First-principles data

compound & space group & functional & m.p. [K] & heat of fusion by a potential corrected by DFT [kJ/mol] & volume change on melting (DFT-corrected potential) [%] \\
\hline
YZr$_{4}$N$_{4}$ & C2/m, monoclinic & PET-MAD corrected by r2SCAN, by thermodynamic integration & 2629 & 386.1 & 14.1 \\